First-principles data

[SevenNet-l3i5+D3(BJ) (machine-learned potential)] Bi2Sb2SeTe5 (space group No. 6), nanosheet, layer count 2: cleavage energy = 0.45 J/m²
[rev-vdW-DF2] black arsenic, nanosheet, layer count 5: cleavage energy = 0.54 J/m²
[PET-OMat-S+D3(BJ) (machine-learned potential)] monoclinic indium monoselenide, nanosheet, layer count 3: cleavage energy = 0.52 J/m²
[PET-OMat-S+D3(BJ) (machine-learned potential)] MoSeTe (space group Pnma), sheet, 2 layers: cleavage energy = 0.56 J/m²
[r2SCAN+D3(BJ)] STeW (space group No. 160), nanosheet, layer count 2: cleavage energy = 0.63 J/m²
[PBE+D3(BJ)] S2Se2SnZr (space group No. 6), nanosheet, layer count 3: cleavage energy = 0.38 J/m²
[rVV10] Ga2SeTe (space group No. 160), nanosheet, layer count 4: cleavage energy = 0.36 J/m²
[PBE+D3(BJ)] Cl4MgZn (space group No. 12), nanosheet, layer count 2: cleavage energy = 0.21 J/m²